According to DFT-PBEsol, Ca3ZnF8 (No. 221) has a cell volume (12 atoms) of 150.3 Å³.
At the DFT-r2SCAN level, HfTi2VN4 (No. 8) shows a cell volume of 159.8 Å³, a number of atoms in the cell of 16 and a volume per atom of 9.989 Å³.
At the r2SCAN+rVV10 level, Cs2LiBiBr6 (No. 225) shows a unit cell volume (40 atoms) of 1357 Å³ and a volume per atom of 33.93 Å³.
At the DFT-r2SCAN level, ZrTl6 (No. 225) shows a conventional cell volume (28 atoms) of 788.6 Å³.